Calculations on Ru₂MnSn (Cmcm) with r²SCAN yield a cell volume of 240.2 Å³, a number of atoms in the cell of 16 and a volume per atom of 15.01 Å³.

With r²SCAN, we obtain for ScWN₃ (P2₁/m) a cell volume (10 atoms) of 138.7 Å³.

With r²SCAN, we obtain for NbPd₆Ag₅ (Cmmm) a cell volume (24 atoms) of 384.0 Å³ and a volume per atom of 16.00 Å³.

With r²SCAN+rVV10, we obtain for ScZr₂Si₂ (P4/mbm) a cell volume of 186.8 Å³ and a number of atoms in the cell of 10.

With optB88-vdW, we obtain for SrSnBr4 (P4/nmm) a cell volume (12 atoms) of 366.3 Å³ and a volume per atom of 30.53 Å³.

Calculations on Ag₂Al₂O₅ (C2/m) with r²SCAN yield a cell volume (36 atoms) of 415.1 Å³.

With LDA, we obtain for CuAu-ordered In₀.₅Ga₀.₅P (P4̄m2) a cell volume of 88.00 Å³ and a number of atoms in the cell of 4.

With PBEsol, we obtain for KLi₂P (R3̄m) a cell volume (hexagonal axes, 12 atoms) of 259.1 Å³.

With PBEsol, we obtain for fcc gold a cell volume (4 atoms) of 68.08 Å³.

Calculations on ordered BaAl₂Ge₁.₅Si₀.₅ (P4̄m2) with r²SCAN yield a cell volume (10 atoms) of 228.2 Å³.

With PBE, we obtain for wurtzite aluminium arsenide (P6₃mc) a cell volume (Z = 2) of 94.16 Å³.

With optB86b-vdW, we obtain for cubic cobalt diselenide a cell volume (12 atoms) of 195.4 Å³.